At the r2SCAN level, CaYZn4 (Imm2) shows a net magnetization of 0.00 Bohr magnetons per atom.